First-principles data

orthorhombic hafnium oxide [Pca2_1], Sc-on-Hf substitution adjacent to a Ta-on-Hf substitution
functional: PBE0
remark: some electrons of Sc_Hf–Ta_Hf(-5) may be the host's own; Sc_Hf–Ta_Hf(-5) may not be converged; some electrons of Ta_Hf(-4) may be the host's own
binding energy (positive if they attract) (Sc_Hf(-1) + Ta_Hf(-4) → Sc_Hf–Ta_Hf(-5)): -0.50 eV